Simulation summary

The 99Ru Mössbauer spectrum of Sc4Ru7Ge6 [Im-3m] was studied in DFT (r2SCAN), where its site-averaged isomer shift δIS (rel. to Ru metal) equals -0.29 mm/s.

Within DFT (r2SCAN), the 99Ru nuclear gamma resonance (NGR) spectrum of Er2Ru3Si5 [Ibam, orthorhombic] is found to have a site-averaged isomer shift δIS (rel. to Ru metal) of -0.26 mm/s.

The 99Ru nuclear gamma resonance (NGR) spectrum of Nb2Ru3Ga [P4/mmm, tetragonal] was studied in DFT (r2SCAN), where its site-averaged isomer shift δIS (rel. to Ru metal) equals -0.19 mm/s.

The 99Ru nuclear gamma resonance (NGR) spectrum of TaV3Ru6 [P21/m, monoclinic] was studied in DFT (r2SCAN), where its site-averaged isomer shift δIS (rel. to Ru metal) equals 0.04 mm/s.

The 99Ru Mössbauer spectrum of YZr3Ru4 [R-3m] was studied in DFT (r2SCAN), where its site-averaged isomer shift δIS (rel. to Ru metal) equals -0.08 mm/s.

Within DFT (r2SCAN), the 99Ru nuclear gamma resonance (NGR) spectrum of Y5Ru19P12 [P-62m, hexagonal] is found to have a site-averaged isomer shift δIS (rel. to Ru metal) of -0.39 mm/s.

Within DFT (r2SCAN), the 99Ru nuclear gamma resonance (NGR) spectrum of Sc5Ru4Zn [P4/mmm, tetragonal] is found to have a site-averaged isomer shift δIS (rel. to Ru metal) of -0.10 mm/s.